- ErLuV2O8 in I-4: DD-RSH-CAM net magnetic moment μ 0.25 μB per atom